| Formula | Space group | Case | Functional | Starting DFT (r2SCAN) gap for G0W0 [eV] |
|---|---|---|---|---|
| FeAl(BO3)2 | R-3, no. 148 | start: r²SCAN | DFT (r2SCAN) | 1.91 |
| CuMnO3 | P-1, no. 2 | start: r²SCAN | DFT (r2SCAN) | 0.17 |